Simulation summary

At the r2SCAN+rVV10 level, a neutral Br monovacancy in NbCl2BrI (space group Immm, No. 71) (30-atom simulation cell) shows a net spin moment of the cell of 3 μB and a largest spin moment on one atom of 0.673 μB.
At the r²SCAN level, Ag2CuIn (space group P4/mmm, No. 123) shows an energy of formation of 0.03 eV/atom.